Calculated properties

HSE06 predicts that barium tetragermanate-type BaSi4O9 [P321] has a magnetic moment of 0.00 μB per atom.
r²SCAN+U predicts that Cs2KCu2F7 [I4/mmm] has a magnetic moment of 0.00 μB per atom.
r²SCAN+U gives CaYMo2O8 [I-4] a magnetic moment of 0.00 μB per atom.
r2SCAN gives Hf3MoN6 [Ia-3] a magnetic moment of 0.00 μB per atom.